First-principles data

We ran HSE06 on FeAlO$_4$ (I4$_1$md, No. 109) (remark: not the ground state) and found that its net magnetisation per formula unit is 3.0 μB.
When ScCrAsO6 (Cc) is calculated with r2SCAN+U, the net magnetisation per formula unit is 2.00 μB.
When VSnSSe$_3$ (Pm, No. 6) is calculated with LDA (remark: another spin order may be lower), the net magnetisation per formula unit is 0.75 μB.
We ran r2SCAN+rVV10 on Cs$_3$Ni$_2$P$_2$ (C2/m, No. 12) and found that its net magnetisation per formula unit is 0.00 μB.
We ran LDA on Fe3Ge (Fm-3m) and found that its net magnetisation per formula unit is 5.13 μB.
When Tl3TaTe4 (I-43m) is calculated with PBE, the net magnetisation per formula unit is 0.00 μB.
We ran r2SCAN on CrFeP (Pnma, No. 62) and found that its net magnetisation per formula unit is 0.00 μB.
We ran r2SCAN+rVV10 on PrBiSe$_2$ (R$\bar{3}$m, No. 166) (remark: 4f moments left out) and found that its net magnetisation per formula unit is 0.00 μB.
When EuCr2Si2B (P4/mmm) is calculated with PBE, the net magnetisation per formula unit is 5.89 μB.
When Mg$_4$Zr$_{15}$O$_{34}$ (P$\bar{1}$, No. 2) is calculated with r2SCAN, the net magnetisation per formula unit is 0.00 μB.
When RhCu$_6$Au (Cmmm, No. 65) is calculated with r2SCAN, the net magnetisation per formula unit is 0.00 μB.
We ran r2SCAN+U on LiScTiO$_4$ (Imma, No. 74) and found that its net magnetisation per formula unit is 0.00 μB.